DFT results

Stillinger-Weber (force field) gives CdZn2S2Se [Cmc21, orthorhombic] a unit cell volume of 538.9 Å³ and a number of atoms in the cell of 24.
LDA gives Sn4Si2TeSe [P-6m2, hexagonal] a volume of the unit cell of 191.2 Å³ and a number of atoms in the cell of 8.
r2SCAN predicts that MnZn [Pm-3m] (remark: doubtful) has a volume of the conventional unit cell (2 atoms) of 28.77 Å³.
r2SCANh gives cubic Laves phase TmPt2 a unit cell volume (Z = 8) of 432.7 Å³ and a volume per atom of 18.03 Å³.